Simulation summary

Ca2Zr7O16 (space group R-3) by HSE06 hybrid DFT -> theoretical band gap Eg 5.49 eV
ordered GaAs₀.₂₅P₀.₂₅Sb₀.₅ (space group I-4), +1.5% uniaxial strain along [100], other dimensions held by B3LYP (remark: without LO-TO splitting) -> ω_max(Γ) 314 1/cm
Ga₂Al₂B₃As₇ (space group R3m), at 10 GPa by r2SCAN meta-GGA -> ΔV/V0 -8.793 %
C14H18Cl4MoN2 (space group C2/m) by r2SCAN+rVV10 -> hydrostatic pressure coefficient of the energy gap -66.9 meV/GPa, theoretical volumetric deformation potential of the energy gap 0.86 eV, theoretical direct band gap deformation potential ∂Eg,dir/∂ln V 0.67 eV, d(log moment)/d(log volume) 0.01, K 12.9 GPa